AlVTe₂O₈ [P2₁/c] was studied in Boltzmann equation in r2SCAN+U+rVV10, where its share of the lattice thermal conductivity that is tunnelling between modes at 300 K by the Boltzmann equation in r2SCAN+U equals 15.00 %, its lattice thermal conductivity in r2SCAN+U with dispersion forces at 300 K in the worst direction equals 2.22 W/(m K), its ratio of the best direction's lattice thermal conductivity to the worst's at 300 K by the Boltzmann equation in r2SCAN+U equals 1.72, its mean width of the phonons, as a share of their frequency, in r2SCAN+U with dispersion forces at 300 K equals 1.9 % and its mean lattice thermal conductivity at 300 K by the Boltzmann equation in r2SCAN+U equals 3.24 W/(m K).